tetragonal BaSn2P2 (space group P42mc) by r²SCAN+rVV10 -> E_nonpolar − E_polar 111 meV/atom